DFT results

## bct silicon [I4/mmm], +0.75% axial strain in the [001] direction
SCAN0 results
calculated smallest direct gap: 1.623 eV
experimental value: unstrained Si (Fd-3m): smallest direct gap 3.4 eV (298 K, at Γ)

## monoclinic C$_{2}$H$_{5}$N$_{3}$O$_{3}$ [Cc], under an applied pressure of 2 GPa
HISS results
calculated smallest direct gap: 5.424 eV

## BaPb2Te3 [P-3m1]
DFT (PBEsol) results
calculated smallest direct gap: 1.183 eV

## rhombohedral NaAsTe$_{2}$ [R3m]
LDA (VWN) results
calculated smallest direct gap: 1.018 eV